Calculated properties

Compound; Symmetry; System; Functional; Remark; Result
TaPt₆Ga; P4/mmm; neutral Ta vacancy defect (Vac(Ta)), simulation box of 32 atoms; r2SCAN; -; "average outward displacement of the defect's nearest neighbors 0.006 Å; max. displacement of host atoms 0.102 Å"
Y₂W₂Ge₂C; C2/m; -; r2SCAN; -; "real relative permittivity (n² − k²) at 633 nm 6.1; imaginary permittivity ε″ at 633 nm 16"
Cd2TeSe; P3m1; -; r2SCAN+rVV10; -; "rigidity modulus 13 GPa; Young's modulus of elasticity 37 GPa"
LiPa₂PuS₄; P2/m; -; r2SCAN; -; "abs(m_spin) on Pu (SOC) 4.58 μ_B; total spin magnetization with SOC 2.99 μB per formula unit"
Na₂Al₂O(BO₃)₂; Cc; -; HSE06; -; "calculated minimum direct band gap 6.52 eV; calculated Eg^SOC 6.35 eV"
La₄Ag₃Zn; P4/mmm; -; r2SCAN; -; V/N 27 Å^3/atom
plutonium trichloride (PuCl₃); P6₃/m; (0001) facet, 4.2 Å thick film; PBEsol; doubtful; "electronic DOS in a window of about ±0.2 eV centered on the Fermi energy 1.906 states/eV per atom; spin polarisation of the electronic states near the Fermi level 100 %"
Co2Ni3Ir; C2/m; -; r2SCAN + spin-orbit coupling; -; "MAE/V 5.28 MJ/m³; E_MAE 0.45 meV per magnetic atom; μ₀H_K 11 T; magnetic hardness parameter √(K/(μ₀M_s²)) 2.22; upper limit of the energy product 268 kJ/m³; magnetization due to electron spin 1.16 T"